Calculations on tetragonal GdTeCl (#129) with rMS-RPBEl (remark: other calculations of this phase find no net moment) yield a total spin moment of 7.00 μB/formula unit. With r²SCAN, we obtain for orthorhombic Ti2TaC3 (#62) a total spin moment of 0.00 μB/formula unit. Calculations on GaVMoO7 (Ama2) with GGA-PBE yield a total spin moment of 0.00 μB/formula unit. Calculations on cubic Li7Au3Bi6 (#220) with r²SCAN yield a total spin moment of 0.00 μB/formula unit. Calculations on tetragonal Zr2FePt9 (#123) with r²SCAN yield a total spin moment of 0.00 μB/formula unit. Calculations on cubic In3SeS3 (#217) with r²SCAN yield a total spin moment of 0.00 μB/formula unit. With r2SCAN+rVV10, we obtain for rhombohedral Cs4MgGe3Cl12 (#160) a total spin moment of 0.00 μB/formula unit. With r²SCAN, we obtain for tetragonal Ag2CuAsSe4 (#82) a total spin moment of 0.00 μB/formula unit. Calculations on hexagonal LiBaBi (#194) with r2SCAN+rVV10 yield a total spin moment of 0.00 μB/formula unit. Calculations on tetragonal CoPt2Pd (#123) with DFT-LDA yield a total spin moment of 2.73 μB/formula unit. Calculations on orthorhombic Nb5WTe4 (#65) with r2SCAN+rVV10 yield a total spin moment of 0.00 μB/formula unit. With optB86b-vdW, we obtain for monoclinic Y(OH)2Br (#11) a total spin moment of 0.00 μB/formula unit. With r²SCAN, we obtain for orthorhombic K2SnTe3 (#63) a total spin moment of 0.00 μB/formula unit. Calculations on monoclinic AuAl (#11) with DFT-LDA yield a total spin moment of 0.00 μB/formula unit. Calculations on rhombohedral NiCu3 (#166) with r²SCAN yield a total spin moment of 0.00 μB/formula unit. With GGA-PBE, we obtain for tetragonal YFe4As2 (#136) a total spin moment of 7.24 μB/formula unit. Calculations on tetragonal NaLi2VO4 (#121) with r²SCAN yield a total spin moment of 0.00 μB/formula unit. With WC, we obtain for Ti3CrN4 (P4/mmm) (remark: another spin order may be lower) a total spin moment of 2.46 μB/formula unit. Calculations on tetragonal AgCd2InSe4 (#121) with HSEsol yield a total spin moment of 0.00 μB/formula unit. With r2SCAN+rVV10, we obtain for cubic TlLaHg6Ti8O24 (#200) a total spin moment of 0.00 μB/formula unit. Calculations on cubic CoIr7 (#225) with r2SCAN+SOC yield a total spin moment of 3.31 μB/formula unit. Calculations on ramsdellite titanium dioxide (#62) with r2SCAN+rVV10 yield a total spin moment of 0.00 μB/formula unit. Calculations on MgZrO3 (R3c) with r²SCAN yield a total spin moment of 0.00 μB/formula unit. With r2SCAN+rVV10, we obtain for monoclinic KAsS2 (#15) a total spin moment of 0.00 μB/formula unit. With r²SCAN, we obtain for trigonal PuMgBe2H8 (#147) a total spin moment of 6.0 μB/formula unit. Calculations on Tb3Fe5O12 (Ia-3d) with r2SCAN+U (remark: 4f moments left out) yield a total spin moment of 5.0 μB/formula unit. Calculations on monoclinic CrFeSe2F2 (#6) with r2SCAN-L (remark: another spin order may be lower) yield a total spin moment of 5.96 μB/formula unit. With r²SCAN, we obtain for trigonal Ag7Cr2F9 (#143) a total spin moment of 0.00 μB/formula unit. Calculations on rhombohedral Mn2NiCuSb2 (#160) with RPBE yield a total spin moment of 8.63 μB/formula unit. With GGA-PBEsol, we obtain for tetragonal Ti7Co3Zn2C7 (#123) (remark: the magnetic order is undecided) a total spin moment of 0.00 μB/formula unit. Calculations on monoclinic Ce3Th3O11 (#6) with r2SCAN+U yield a total spin moment of 2.00 μB/formula unit. Calculations on trigonal NiZrN2 (#156) with r²SCAN yield a total spin moment of 0.03 μB/formula unit.